Compound	Space group	Theory	Result
wurtz-kesterite Li2ZnSnS4	-	r2SCAN+rVV10	conventional cell volume (16 atoms) 337.8 Å³
Hf2N2O	I4/mmm	PET-MAD-S 1.6 (machine-learned potential)	conventional cell volume 174.1 Å³; number of formula units Z 2
BaSrCa2In4	R-3m	r2SCAN	conventional cell volume (hexagonal axes) 772.8 Å³; number of formula units Z 3; volume per atom 32.20 Å³
In3Au2P5	C2/m	MACE-MPA-0 (machine-learned potential)	conventional cell volume 396.7 Å³; number of atoms in the cell 20